Task: estimate the PBEsol result for cubic NiAlP (F-43m, #216).
Answer: formation energy -0.58 eV per atom

Task: estimate the r2SCAN result for rhombohedral YSbO3 (R3m, #160).
Answer: volume 17.7 Å³ per atom